Calculated properties

## L12 MnPt3, Ir_Pt, 4.17% Ir doping
DFT-PBEsol results
a-axis length: 3.869 Å
average distance from the dopant site to its 12 nearest neighbors: 2.718 Å
per-atom volume change ΔV/V_0: -0.354 %

## TaAu in Pmmn
DFT-r2SCAN results
a-axis length: 3.138 Å
unit cell dimension b: 3.705 Å
c lattice constant: 6.040 Å
D_calc: 17.87 g/cm^3
mean nearest-neighbor separation: 2.838 Å